{"compound": "orthorhombic NbMnCoPt", "space_group": "No. 47", "method": "r2SCAN with spin–orbit coupling", "spin magnetisation [T]": 0.59}
{"compound": "CuCoCr4S8", "space_group": "F-43m", "method": "r2SCAN with spin–orbit coupling", "spin magnetisation [T]": 0.40}
{"compound": "hexagonal Zn2Cr3O8", "space_group": "No. 186", "method": "r2SCAN with spin–orbit coupling", "spin magnetisation [T]": 0.52}
{"compound": "tetragonal Ni5Pt4Au", "space_group": "No. 123", "method": "r2SCAN with spin–orbit coupling", "spin magnetisation [T]": 0.51}
{"compound": "tetragonal MgV4Ir5", "space_group": "No. 123", "method": "r2SCAN with spin–orbit coupling", "spin magnetisation [T]": 0.13}
{"compound": "orthorhombic Mn3RhPt4", "space_group": "No. 65", "method": "r2SCAN with spin–orbit coupling", "spin magnetisation [T]": 0.46}
{"compound": "trigonal Fe2Ge", "space_group": "No. 164", "method": "r2SCAN with spin–orbit coupling", "spin magnetisation [T]": 1.46}
{"compound": "monoclinic CoNi3Rh2", "space_group": "No. 12", "method": "r2SCAN with spin–orbit coupling", "spin magnetisation [T]": 1.00}